{"compound": "Zr3Rh", "space_group": "Pm-3n", "method": "DFT-PBEsol", "softest optical mode frequency at q = 0 (negative if unstable) [cm-1]": 91.04}
{"compound": "SrPd3Au2", "space_group": "P6/mmm", "method": "DFT-PBEsol", "softest optical mode frequency at q = 0 (negative if unstable) [cm-1]": 41.62, "589 nm reflectivity [%]": 59.59, "optical constant n at 589 nm": 2.565, "optical extinction coefficient at a wavelength of 589 nm": 3.561, "optical extinction coefficient at a wavelength of 193 nm": 1.506}
{"compound": "V4GaGe", "space_group": "P4/mmm, no. 123", "system": "under biaxial strain of +1% in the (001) plane", "method": "DFT-PBEsol", "softest optical mode frequency at q = 0 (negative if unstable) [cm-1]": 133.0}
{"compound": "Ru2Pt", "space_group": "Immm", "method": "HISS", "softest optical mode frequency at q = 0 (negative if unstable) [cm-1]": 133.4}
{"compound": "L12 Fe3Pt", "system": "under biaxial strain of +1.2% in the (110) plane", "method": "MEAM (force field)", "softest optical mode frequency at q = 0 (negative if unstable) [cm-1]": 139.1}
{"compound": "NiPtAl2", "space_group": "P4/mmm", "method": "DFT-HSE06", "softest optical mode frequency at q = 0 (negative if unstable) [cm-1]": 94.68}
{"compound": "Ta2Ir", "space_group": "I4/mcm, no. 140", "method": "DFT-PBEsol", "softest optical mode frequency at q = 0 (negative if unstable) [cm-1]": 91.42, "ρ_ab (phonon-limited, 300 K) [μΩ·cm]": 73.73, "ρ_c (phonon-limited, 300 K) [μΩ·cm]": 62.47, "total EPC strength λ": 0.650, "electron mean free path λ (300 K) [nm]": 2.292}
{"compound": "KB3S5", "space_group": "P1, no. 1", "system": "+2.4% axial strain in the [010] direction", "method": "DFT-r2SCAN", "softest optical mode frequency at q = 0 (negative if unstable) [cm-1]": 69.15}
{"compound": "Ti7Mo6", "space_group": "R-3m, no. 166", "method": "SevenNet-l3i5 (machine-learned potential)", "softest optical mode frequency at q = 0 (negative if unstable) [cm-1]": 69.88}
{"compound": "Ni3Cu5In4", "space_group": "P-3m1, no. 164", "method": "PET-OMat-S (machine-learned potential)", "softest optical mode frequency at q = 0 (negative if unstable) [cm-1]": 24.98}
{"compound": "YRuGe3", "space_group": "I4mm, no. 107", "method": "PET-MAD-S 1.6 (machine-learned potential)", "softest optical mode frequency at q = 0 (negative if unstable) [cm-1]": 89.01}
{"compound": "ordered Cd0.8Zn0.2S0.2Te0.8", "space_group": "R3m, no. 160", "method": "PET-OMAD-S (machine-learned potential)", "softest optical mode frequency at q = 0 (negative if unstable) [cm-1]": 21.48}
{"compound": "Tl2ZrBr5I", "space_group": "I4mm", "system": "on the lattice of Cs2ZrBr5I", "method": "DFT-HSE06", "softest optical mode frequency at q = 0 (negative if unstable) [cm-1]": -25.03}
{"compound": "Na2CaHfTe4", "space_group": "P2/m, no. 10", "system": "under biaxial strain of -0.8% in the (001) plane", "method": "DFT-r2SCAN", "softest optical mode frequency at q = 0 (negative if unstable) [cm-1]": 49.14}
{"compound": "Ti2NiAl3", "space_group": "P3m1, no. 156", "system": "fixed Ti2AgAl3 cell", "method": "DFT-r2SCAN", "softest optical mode frequency at q = 0 (negative if unstable) [cm-1]": 47.93}
{"compound": "Ti4ZnInN2", "space_group": "P-6m2, no. 187", "system": "-3% axial strain in the [1-100] direction", "method": "PET-MAD-S 1.6 (machine-learned potential)", "softest optical mode frequency at q = 0 (negative if unstable) [cm-1]": 77.02}
{"compound": "YZn2", "space_group": "P-62m, no. 189", "method": "DFT-HSE06", "softest optical mode frequency at q = 0 (negative if unstable) [cm-1]": 91.14}
{"compound": "ordered K0.5Na0.5PbBr3", "space_group": "R3, no. 146", "system": "+0.8% axial strain in the [1-100] direction", "method": "DFT-r2SCAN", "softest optical mode frequency at q = 0 (negative if unstable) [cm-1]": 38.92, "average electronic part of the relative permittivity": 3.802, "directionally averaged long-wavelength refractive index": 1.950}
{"compound": "Sr4SbBiO", "space_group": "I4mm, no. 107", "system": "fixed Ba4SbBiO cell", "method": "SevenNet-0 (machine-learned potential)", "softest optical mode frequency at q = 0 (negative if unstable) [cm-1]": 14.97}
{"compound": "CsBi2F7", "space_group": "Cmmm, no. 65", "method": "SOGGA", "softest optical mode frequency at q = 0 (negative if unstable) [cm-1]": -28.97, "average electronic part of the relative permittivity": 2.929, "directionally averaged long-wavelength refractive index": 1.712}
{"compound": "LaHfNbO6", "space_group": "P-31c, no. 163", "method": "SevenNet-l3i5+D3(BJ) (machine-learned potential)", "softest optical mode frequency at q = 0 (negative if unstable) [cm-1]": 68.12}
{"compound": "Sr4GeS5", "space_group": "I4", "system": "at 1 GPa", "method": "HSE12s", "softest optical mode frequency at q = 0 (negative if unstable) [cm-1]": -36.91}
{"compound": "lead diselenide (PbSe2)", "space_group": "I4/mcm, no. 140", "system": "under biaxial strain of -0.75% in the (001) plane", "method": "DFT-PBEsol", "softest optical mode frequency at q = 0 (negative if unstable) [cm-1]": -49.34}
{"compound": "BaMgCu2P2", "space_group": "P-3m1, no. 164", "system": "under biaxial strain of +0.5% in the (11-20) plane", "method": "DFT-PBEsol", "softest optical mode frequency at q = 0 (negative if unstable) [cm-1]": 78.84}
{"compound": "Cs2RbInF4", "space_group": "P2/m, no. 10", "method": "HSE12s", "softest optical mode frequency at q = 0 (negative if unstable) [cm-1]": -89.38}
{"compound": "RbCu2VS4", "space_group": "Ama2", "system": "+6.75% shear strain between [100] and [010]", "method": "HISS", "softest optical mode frequency at q = 0 (negative if unstable) [cm-1]": 41.26}
{"compound": "TeSO6", "space_group": "R-3, no. 148", "method": "DFT-r2SCAN", "softest optical mode frequency at q = 0 (negative if unstable) [cm-1]": 256.5, "average electronic part of the relative permittivity": 5.197, "directionally averaged long-wavelength refractive index": 2.280, "birefringence (n_e − n_o)": 0.195}
{"compound": "NaPSSe2", "space_group": "Immm, no. 71", "method": "PET-OMAD-S (machine-learned potential)", "softest optical mode frequency at q = 0 (negative if unstable) [cm-1]": -51.86}
{"compound": "Sc2SbAsO6", "space_group": "R3m, no. 160", "system": "under biaxial strain of +0.8% in the (10-10) plane", "method": "DFT-PBEsol", "softest optical mode frequency at q = 0 (negative if unstable) [cm-1]": 61.11}
{"compound": "Ca2SbBr", "space_group": "P4/mmm, no. 123", "method": "DFT-PBEsol", "softest optical mode frequency at q = 0 (negative if unstable) [cm-1]": 56.64}
{"compound": "CoAsS", "space_group": "Pmn21", "system": "+2.4% shear strain between [010] and [001]", "method": "DFT-PBEsol", "softest optical mode frequency at q = 0 (negative if unstable) [cm-1]": 156.1}
{"compound": "Ba4Au4BiSb3", "space_group": "P-43m, no. 215", "method": "DFT-HSE06", "softest optical mode frequency at q = 0 (negative if unstable) [cm-1]": -32.45}